DFT results

| compound | symmetry | method | remark | total magnetic moment [μB/formula unit] |
|---|---|---|---|---|
| Fe$_{4}$MgP$_{12}$ | #204 | r2SCAN | - | 1.60 |
| CoFe$_{2}$NiPt | #99 | r2SCAN | another spin order may be lower | 8.76 |
| Li18Ta17ReO36 | Amm2 | r2SCAN | the magnetic order is undecided | 2.00 |
| Cs2Nb3Re3Se6 | P-6 | r2SCAN+rVV10 | - | 0.00 |